Task: estimate the r²SCAN+rVV10 result for InSbSSe2 (space group #156) (-1% uniaxial strain along [11-20]).
Answer: median energy of the optical transitions 3.436 eV

Task: estimate the r²SCAN result for Li2AgF3 (space group #164).
Answer: median energy of the optical transitions 9.966 eV

Q: What does B3PW91 give for Ag4Si2TeSSe4 (space group #8) (1 + 1 superlattice)?
A: The median energy of the optical transitions is 5.858 eV.

Task: estimate the HLE16 result for carbon disulfide (CS2) (space group #64).
Answer: median energy of the optical transitions 4.297 eV